Crystal, Space group, Case, Theory, Remark, Result, measured
GaBP₂, "P3m1, trigonal", -, GGA-PBEsol, doubtful, average electronic part of the relative permittivity 10.50; directionally averaged long-wavelength refractive index 3.241, -
AlBiO4, I-4, -, PBE0@PBE, -, calculated smallest direct gap 4.292 eV, -
HfNiGe, F-43m, -, PET-OMAD-S (machine-learned potential), -, Voigt-Reuss-Hill Poisson ratio ν_VRH 0.286; polycrystalline longitudinal sound velocity 4.797 km s⁻¹; polycrystalline transverse sound velocity 2.626 km s⁻¹; Debye temperature from elastic constants 344.5 K, -
Th₃N₄, "R-3m, rhombohedral", -, an optimally tuned hybrid (PBE-based), -, short-range HFX fraction αSR (tuned) 14.8 %; spread of the Wannier function used for tuning 2.49 Å², -
Nb₁₃Pt₃, "Fm-3, cubic", "wavelength: 633, thickness: 10", "r2SCAN, from the optical spectrum", -, Drude plasma energy ħω_p 2.55 eV, -
TaOCl₂, "C2/m, monoclinic", -, "r2SCAN, of the electrons alone, at long wavelengths", -, refractive index anisotropy (Δn) 0.527; n 2.178, -
CsBiF₆, "R-3, rhombohedral", -, HSE06 hybrid DFT, -, calculated E_gap 5.40 eV, -
BiSbBr₂, "C2/m, monoclinic", -, r2SCAN+rVV10, -, calculated E_gap 0.76 eV, -
antifluorite Li2S, Fm-3m, +3% shear strain between [110] and [001], GGA-PBEsol, -, average nearest-neighbor distance 2.424 Å; smallest first-neighbour distance of lithium 2.424 Å; longest center-to-vertex distance in the Li coordination polyhedron 2.476 Å, -
ZnSe, -, -, GGA-PBEsol, -, arithmetic mean of the Voigt and Reuss shear moduli 28.72 GPa; Hill-averaged Young's modulus 75.23 GPa; elastic stiffness coefficient c11 89.62 GPa; elastic stiffness coefficient c12 54.05 GPa; elastic stiffness coefficient c44 39.61 GPa, "shear modulus 29.1 GPa, Young's modulus 71 GPa (298 K, Irtran 4), C11 81 GPa (cubic, 293 K), C12 52.4 GPa (zinc blende), C44 39.4 GPa (zincblende, Brillouin scattering)"
monoclinic Cs₃BiBr₆, -, -, r2SCAN+rVV10, -, total magnetic moment per atom 0.00 Bohr magnetons per atom, -
ZnGePAs, "R3m, rhombohedral", -, PET-OMat-S (machine-learned potential), -, elastic stiffness coefficient c44 29.90 GPa, -